Simulation summary

r²SCAN+U predicts that YCrF6 in Fm-3m has a paramagnetic Curie–Weiss temperature of -5.7 K. r2SCAN meta-GGA predicts that BaPd4F12 in Im-3m has a paramagnetic Curie–Weiss temperature of -270 K. r2SCAN meta-GGA gives NbVCoPt in Pmmm a paramagnetic Curie–Weiss temperature of -326 K. r²SCAN+U+rVV10 predicts that CsZnCrCl6 in P312 has a paramagnetic Curie–Weiss temperature of -1.8 K. r2SCAN meta-GGA predicts that Gd3YO6 in Cmc21 has a paramagnetic Curie–Weiss temperature of -20 K. r²SCAN+U predicts that K3LiCr2Cl9 in P-3m1 has a paramagnetic Curie–Weiss temperature of 216 K. r2SCAN meta-GGA gives Gd2O2(CO3) in Cmcm a paramagnetic Curie–Weiss temperature of -15 K. r2SCAN meta-GGA predicts that CuNi3O4 in Cmmm has a paramagnetic Curie–Weiss temperature of -372 K. r²SCAN+U+rVV10 gives K6NiCl8 in Fm-3m a paramagnetic Curie–Weiss temperature of -0.83 K. r²SCAN+U+rVV10 predicts that TlFeCl4 in P21/m has a paramagnetic Curie–Weiss temperature of -19 K. r²SCAN+U predicts that CdZnCo2F8 in Cmmm has a paramagnetic Curie–Weiss temperature of -13 K. r²SCAN+U gives Ba2MnF6 in P-3m1 a paramagnetic Curie–Weiss temperature of -2.5 K. r2SCAN meta-GGA predicts that AgCuIrO4 in Imma has a paramagnetic Curie–Weiss temperature of -115 K. r²SCAN+U+rVV10 predicts that α-CrO(OH) in R3m has a paramagnetic Curie–Weiss temperature of -35 K. Experiment gives CrO(OH) (R-3m) a Curie-Weiss temperature of -279.6 K. r²SCAN+U gives Li4NiSbO6 in C2 a paramagnetic Curie–Weiss temperature of 0.48 K. r²SCAN+U predicts that Bi2MnTiO6 in R3 has a paramagnetic Curie–Weiss temperature of -7.2 K.